{"compound": "Ba2CuBi", "space_group": "Fm-3m, no. 225", "method": "r2SCAN+rVV10", "volume of the conventional unit cell [Å³]": 565.0, "number of atoms in the cell": 16}
{"compound": "polonium dioxide", "space_group": "Fm-3m, no. 225", "method": "r²SCAN", "volume of the conventional unit cell [Å³]": 162.1, "number of atoms in the cell": 12, "volume per atom [Å³]": 13.51}